DFT (r2SCAN) gives tetragonal Ba2InO3F (space group P4/nmm) a ratio of bulk modulus to shear modulus of 2.38, a longitudinal elastic wave velocity (vl) of 4.76 km s⁻¹, a shear-wave speed cs of 2.47 km s⁻¹, an average sound velocity of 2.77 km s⁻¹, a Debye temperature of 318 K and a minimal lattice thermal conductivity (k_min) of 0.81 W m-1 K-1. DFT (r2SCAN) predicts that NaLiBe2P2 (space group P-3m1) has an E_form of -0.61 eV/atom.